DFT results

| crystal | space group | functional | remark | net moment per formula unit [μB] |
|---|---|---|---|---|
| Ni$_{2}$RhPt$_{5}$ | Pbam, orthorhombic | DFT (r2SCAN) | - | 3.41 |
| Li5NiNb6O18 | P3 | DFT (r2SCAN) | the magnetic order is undecided | 1.00 |
| CaNb$_{2}$O$_{4}$ | Pmc2$_{1}$, orthorhombic | DFT (r2SCAN) | - | 0.00 |
| AgAlO2 | P42/mcm | DFT (r2SCAN) | - | 0.00 |
| Cs$_{4}$CrOsP$_{4}$ | C2/m, monoclinic | r2SCAN+rVV10 | - | 0.00 |
| NiTiTe2 | P3m1 | DFT (r2SCAN) | - | 0.00 |
| LaCrN$_{2}$H | P4/mmm, tetragonal | DFT (r2SCAN) | - | 0.00 |
| In$_{3}$AsS$_{6}$ | C2, monoclinic | r2SCAN+rVV10 | - | 0.00 |
| RhPt$_{3}$O$_{8}$ | P2/m, monoclinic | DFT (PBE) | another spin order may be lower | 0.82 |
| TiGeSb | Pnma | DFT (r2SCAN) | - | 0.00 |
| B2 plutonium arsenide | - | DFT (r2SCAN) | - | 0.00 |
| Tl$_{2}$Hg$_{3}$Se$_{3}$S | Cc, monoclinic | r2SCAN+rVV10 | - | 0.00 |
| LaZrPt | P4/nmm, tetragonal | r2SCAN+D4 | - | 0.00 |
| sodium ferrite | Pna2$_{1}$, orthorhombic | r2SCAN+rVV10 | - | 0.00 |
| YScFe$_{4}$B$_{4}$ | P4/mmm, tetragonal | DFT (r2SCAN) | - | 0.00 |
| Zr$_{6}$Zn$_{2}$In | Immm, orthorhombic | DFT (r2SCAN) | - | 0.00 |
| Mn$_{2}$NiAu | P4/mmm, tetragonal | DFT (PBE) | another spin order may be lower | 8.47 |
| CoAuIn | P3m1, trigonal | DFT (PBEsol) | another spin order may be lower | 0.95 |
| BaCaFeN$_{2}$ | C2/m, monoclinic | DFT (r2SCAN) | not the ground state | 2.99 |
| uvarovite garnet Ca$_{3}$Cr$_{2}$Si$_{3}$O$_{12}$ | - | r2SCAN+U | - | 0.00 |
| Ho$_{3}$CoO$_{6}$ | Cmc2$_{1}$, orthorhombic | r2SCAN+U | 4f moments left out | 4.0 |
| LiSiC2 | I41/a | DFT (r2SCAN) | - | 0.00 |
| LiTlLaTe4 | P4/nmm | r2SCAN+rVV10 | - | 0.00 |
| CeHTe | P-6m2 | DFT (r2SCAN) | - | 0.00 |